First-principles data

* MnCo4Al2In [Pmmm]: DFT-r2SCAN (remark: doubtful) wavenumber of the lowest-lying optical phonon at the Brillouin zone centre (negative if imaginary) 97.03 cm⁻¹
* ordered In0.5Ga0.5N [#10]: DFT-r2SCAN wavenumber of the lowest-lying optical phonon at the Brillouin zone centre (negative if imaginary) -221.8 cm⁻¹
* Zr4PdPt [#123]: DFT-r2SCAN wavenumber of the lowest-lying optical phonon at the Brillouin zone centre (negative if imaginary) 76.56 cm⁻¹
* Rb2AgAuTe2 [#187]: PET-MAD-S 1.6+D3(BJ) (machine-learned potential) wavenumber of the lowest-lying optical phonon at the Brillouin zone centre (negative if imaginary) 36.48 cm⁻¹
* CdHg5Se2Te4 [#8], at 1 GPa: DFT-r2SCAN wavenumber of the lowest-lying optical phonon at the Brillouin zone centre (negative if imaginary) 15.75 cm⁻¹
* TlGaPBi [#9]: DFT-r2SCAN wavenumber of the lowest-lying optical phonon at the Brillouin zone centre (negative if imaginary) 26.81 cm⁻¹
* LiAgGa2S4 [#121]: DFT (LDA) wavenumber of the lowest-lying optical phonon at the Brillouin zone centre (negative if imaginary) 60.78 cm⁻¹
* TiMo7 [#123], ε_biax = -2% in the (001) plane: EAM (force field) wavenumber of the lowest-lying optical phonon at the Brillouin zone centre (negative if imaginary) 157.7 cm⁻¹
* SiO2 (silicon(IV) oxide) [#164]: rVV10 wavenumber of the lowest-lying optical phonon at the Brillouin zone centre (negative if imaginary) 524.8 cm⁻¹
* Ga5Al2SbAs6 [#160]: DFT-PBEsol wavenumber of the lowest-lying optical phonon at the Brillouin zone centre (negative if imaginary) 31.23 cm⁻¹
* YTeBr [#59], +2% (001) biaxial strain, out-of-plane dimension fixed: HSE06+D3 wavenumber of the lowest-lying optical phonon at the Brillouin zone centre (negative if imaginary) 49.57 cm⁻¹
* 4H-metallic silver: GFN1-xTB (tight binding) wavenumber of the lowest-lying optical phonon at the Brillouin zone centre (negative if imaginary) 46.17 cm⁻¹
* Mg2Co3Ga [#166], ε_biax = +1% in the (0001) plane: DFT-PBEsol wavenumber of the lowest-lying optical phonon at the Brillouin zone centre (negative if imaginary) 139.6 cm⁻¹
* ZnIn4Sb4S [#160]: DFT-PBEsol wavenumber of the lowest-lying optical phonon at the Brillouin zone centre (negative if imaginary) 20.54 cm⁻¹
* Na2ThSb2 [#164]: PET-OMat-S (machine-learned potential) wavenumber of the lowest-lying optical phonon at the Brillouin zone centre (negative if imaginary) 87.12 cm⁻¹
* Zr3N2 [#166], at 4.5 GPa: PET-MAD-S 1.6 (machine-learned potential) wavenumber of the lowest-lying optical phonon at the Brillouin zone centre (negative if imaginary) 83.86 cm⁻¹
* Sr2SeH2 [I4/mmm]: DFT-PBEsol wavenumber of the lowest-lying optical phonon at the Brillouin zone centre (negative if imaginary) 99.63 cm⁻¹, one-third of the trace of the high-frequency dielectric tensor 5.235, zero-frequency electronic refractive index (directional average) 2.288, ne − no 0.020
* Hf3InN [#221]: HISS wavenumber of the lowest-lying optical phonon at the Brillouin zone centre (negative if imaginary) -98.32 cm⁻¹
* TiMn2Ga [Fm-3m], -1.2% biaxial strain in the (001) plane: DFT-r2SCAN (remark: doubtful) wavenumber of the lowest-lying optical phonon at the Brillouin zone centre (negative if imaginary) 178.4 cm⁻¹
* ordered Sn0.25Ge0.625Si0.125 [#156], uniaxial [0001] strain of +1.5%: DFT-r2SCAN wavenumber of the lowest-lying optical phonon at the Brillouin zone centre (negative if imaginary) 44.70 cm⁻¹
* BaCu2Al [#166]: PET-MAD-S 1.6 (machine-learned potential) wavenumber of the lowest-lying optical phonon at the Brillouin zone centre (negative if imaginary) 52.00 cm⁻¹
* Ta3WCo2 [#42], ε_biax = -1.5% in the (001) plane: DFT-HSE06 wavenumber of the lowest-lying optical phonon at the Brillouin zone centre (negative if imaginary) 78.01 cm⁻¹
* Na2BaSrSb2 [#115], same cell size and shape as Na2BaSrAs2: DFT-PBEsol wavenumber of the lowest-lying optical phonon at the Brillouin zone centre (negative if imaginary) 56.50 cm⁻¹
* Cu3Ga2 [#164]: PET-MAD-S 1.6 (machine-learned potential) wavenumber of the lowest-lying optical phonon at the Brillouin zone centre (negative if imaginary) 77.06 cm⁻¹